{"formula": "Sc3PdGa", "sg": "Cmcm", "xc": "DFT (r2SCAN)", "magnetic moment [μB/atom]": 0.00}
{"formula": "Co5Cu", "sg": "P2/m", "case": "(010) plane strained biaxially by +3%, remaining dimensions unchanged", "xc": "DFT (PBEsol)", "magnetic moment [μB/atom]": 1.37}
{"formula": "PaTiCl6", "sg": "C2/m", "xc": "r2SCAN+U+rVV10", "magnetic moment [μB/atom]": 0.38}
{"formula": "MnMoF6", "sg": "R-3", "xc": "PBEsol+SOC", "magnetic moment [μB/atom]": 0.87}
{"formula": "Pt8NiPd", "sg": "P4/m", "case": "biaxially strained by -1.6% in the (001) plane", "xc": "hybrid DFT (HSE06)", "magnetic moment [μB/atom]": 0.53}
{"formula": "Fe9O10", "sg": "P-1", "xc": "r2SCAN+U", "magnetic moment [μB/atom]": 0.32}
{"formula": "Sc4AuC2Sb", "sg": "P-6m2", "xc": "DFT (r2SCAN)", "magnetic moment [μB/atom]": 0.09}
{"formula": "La3PtGe3", "sg": "Imm2", "xc": "DFT (r2SCAN)", "remark": "the magnetic order is undecided", "magnetic moment [μB/atom]": 0.10}